First-principles data

| Formula | Space group | Method | Remark | Hole eff. mass (directional harmonic avg.) [m_0] |
|---|---|---|---|---|
| ordered Mg0.75Zn0.25Se0.5Te0.5 | Pmm2 | DFT (r2SCAN) | doubtful | 0.447 |
| Sc2S2Te | I4/mmm | DFT (LDA) | doubtful: the gap is so narrow that the bands may be inverted | 0.376 |